{"compound": "stannite-type Cu2ZnSiTe4", "method": "optB88-vdW", "unit cell volume (Z = 2) [Å³]": 448.8, "volume per atom [Å³]": 28.05}
{"compound": "Ta5W3", "space_group": "Im-3m", "method": "BLYP", "unit cell volume (Z = 2) [Å³]": 285.9, "volume per atom [Å³]": 17.87}
{"compound": "C7H5N", "space_group": "C2/c", "method": "r2SCAN+rVV10", "unit cell volume [Å³]": 515.8, "number of formula units Z": 4, "volume per atom [Å³]": 9.920}
{"compound": "L11 CoPt", "space_group": "R-3m", "method": "r²SCAN", "unit cell volume (hexagonal axes) [Å³]": 80.34, "number of formula units Z": 3}